At the PBEsol level, Ca3 Se4 Sn1 (space group Cmmm, orthorhombic) shows a lowest optical phonon frequency at Γ (imaginary shown as negative) of 62.51 cm⁻¹, a mean electronic dielectric constant ε_∞ of 7.655, an α_V/3 (300 K) of 15.47 ×10⁻⁶ K⁻¹, an average Grüneisen parameter at 300 K of 1.590, a molar heat capacity at constant pressure and 300 K of 196.32 J/(mol K) and a standard entropy at 298.15 K of 304.32 J/(mol K).